DFT results

* Ta3InB in Pm-3m, cubic: LDA density of states within about 0.2 eV of the Fermi level 1.002 states/eV per atom
* Zr6CuSn in Pm-3: HSE06 density of states within about 0.2 eV of the Fermi level 0.551 states/eV per atom
* SrPdF5 in Immm, orthorhombic: r2SCAN density of states within about 0.2 eV of the Fermi level 0.082 states/eV per atom
* MgHg3O4 in Cmmm, orthorhombic: LDA density of states within about 0.2 eV of the Fermi level 0.155 states/eV per atom
* Ce4Pt3GeIn2 in Amm2, orthorhombic: r2SCAN (remark: doubtful: the average over energy may be far from the value at the Fermi level itself, and can even change the other way) density of states within about 0.2 eV of the Fermi level 1.499 states/eV per atom
* BaAu2InSn in I-4m2, tetragonal: PBEsol density of states within about 0.2 eV of the Fermi level 0.473 states/eV per atom, shear modulus (Hill average) 23.23 GPa, Young's modulus (Hill average) 62.48 GPa, elastic constant C11 96.83 GPa, elastic constant C12 42.12 GPa, elastic constant C13 59.58 GPa
* CaCo5 in P6/mmm, hexagonal, under +1.2% shear between [11-20] and [1-100]: PBEsol density of states within about 0.2 eV of the Fermi level 1.510 states/eV per atom, spin polarisation near the Fermi level -82.09 %, largest spin moment on one atom 1.642 μB, energy relative to the unstrained cell 0.292 meV/atom, shear stress 0.610 GPa
* Ta8Ge in I4/mmm, tetragonal, lattice parameters set to Ta8Sn values: PBEsol density of states within about 0.2 eV of the Fermi level 1.009 states/eV per atom
* CaAu2In2 in I4/mmm: PBEsol density of states within about 0.2 eV of the Fermi level 0.490 states/eV per atom, Drude plasma energy (mean over directions) 6.577 eV, Drude plasma energy (in the basal plane) 6.616 eV, Drude plasma energy (along c) 6.500 eV, resistivity times mean free path, ρλ (mean over directions) 10.54 10⁻¹⁶ Ω m², resistivity times mean free path, ρλ (in the basal plane) 10.18 10⁻¹⁶ Ω m²
* CaTiIrAl in P4/nmm, tetragonal, -1% isotropic strain within the (110) plane: SCAN+rVV10 (remark: doubtful: the average over energy may be far from the value at the Fermi level itself, and can even change the other way) density of states within about 0.2 eV of the Fermi level 0.292 states/eV per atom
* Pd5Au in C2/m, monoclinic: PBEsol density of states within about 0.2 eV of the Fermi level 1.853 states/eV per atom
* VMoSi2 in Pmm2, orthorhombic, lattice parameters set to TiMoSi2 values: LDA density of states within about 0.2 eV of the Fermi level 0.743 states/eV per atom, mean Fermi velocity 4.133 10⁵ m/s
* AgSnBi2Te4 in P2/m, at 8 GPa: HSE06 density of states within about 0.2 eV of the Fermi level 0.303 states/eV per atom
* InGeP in P63mc, hexagonal, -4.5% biaxial strain parallel to (11-20), zero out-of-plane strain: r2SCAN density of states within about 0.2 eV of the Fermi level 0.387 states/eV per atom
* (010)-oriented WV2IrO8 surface in Imm2, orthorhombic, t_film = 9.9 Å: HSE06 density of states within about 0.2 eV of the Fermi level 0.071 states/eV per atom, spin polarisation near the Fermi level 100 %, largest spin moment on one atom 1.217 μB
* NiAgCu2 in I-4m2, tetragonal: HISS density of states within about 0.2 eV of the Fermi level 0.271 states/eV per atom, mean Fermi velocity 10.09 10⁵ m/s
* Ir5Cu in P4/mmm, tetragonal, lattice parameters set to Ni5Cu values: LDA density of states within about 0.2 eV of the Fermi level 0.631 states/eV per atom
* WCo6 in I4/mmm, tetragonal: PBEsol+SOC (remark: doubtful) density of states within about 0.2 eV of the Fermi level 1.185 states/eV per atom
* Ca2PdAu3Cd2 in P3m1, trigonal: PBEsol density of states within about 0.2 eV of the Fermi level 0.379 states/eV per atom, shear modulus (Hill average) 24.70 GPa, Young's modulus (Hill average) 67.29 GPa, elastic constant C11 120.5 GPa, elastic constant C12 81.24 GPa, elastic constant C13 54.32 GPa
* GeBi2Se4 in R-3m, rhombohedral, -0.8% isotropic strain within the (0001) plane: LDA density of states within about 0.2 eV of the Fermi level 0.434 states/eV per atom
* Sr4CaZn in P4/mmm, tetragonal, -1.2% isotropic strain within the (001) plane: optPBE-vdW density of states within about 0.2 eV of the Fermi level 1.148 states/eV per atom, energy relative to the unstrained cell 0.939 meV/atom, mean in-plane stress, positive in tension -0.326 GPa
* Zr2MgIn in Pmmm, orthorhombic: LDA density of states within about 0.2 eV of the Fermi level 0.770 states/eV per atom, mean Fermi velocity 3.550 10⁵ m/s
* Ti3C in Cmcm: optB86b-vdW density of states within about 0.2 eV of the Fermi level 0.924 states/eV per atom
* Co2Ir in P-6m2, on the lattice of Ru2Ir: optB88-vdW density of states within about 0.2 eV of the Fermi level 1.351 states/eV per atom, spin polarisation near the Fermi level -27.13 %, largest spin moment on one atom 1.905 μB
* Hf2TaSe4Te2 in P3m1, +1% uniaxial strain along [1-100], other dimensions held: v2-sregTM density of states within about 0.2 eV of the Fermi level 0.376 states/eV per atom
* MnFe3PtNi3 in Cm, monoclinic, under +3.6% shear between [010] and [001]: PBEsol (remark: not the ground state) density of states within about 0.2 eV of the Fermi level 1.270 states/eV per atom, spin polarisation near the Fermi level 0.47 %, largest spin moment on one atom 2.512 μB, energy relative to the unstrained cell 4.571 meV/atom, shear stress 3.551 GPa
* (10-10)-oriented C14 MgIr2 surface, t_film = 8.9 Å: r2SCAN density of states within about 0.2 eV of the Fermi level 0.688 states/eV per atom
* BaCaIr2Ge6 in Amm2, orthorhombic, at 12 GPa: HSEsol+SOC density of states within about 0.2 eV of the Fermi level 0.293 states/eV per atom
* NbTi2Si2C5 in P3m1, trigonal: r²SCAN+SOC density of states within about 0.2 eV of the Fermi level 0.380 states/eV per atom
* TiAuAl in P-6m2, (11-20) surface, 4.3 Å film: PBEsol (remark: doubtful) density of states within about 0.2 eV of the Fermi level 1.390 states/eV per atom
* Nd2MnReSn2 in P-4m2, tetragonal: PBEsol density of states within about 0.2 eV of the Fermi level 2.406 states/eV per atom, spin polarisation near the Fermi level 67.02 %, largest spin moment on one atom 3.042 μB
* ZrAuGa in C2/m: HSE06 density of states within about 0.2 eV of the Fermi level 0.539 states/eV per atom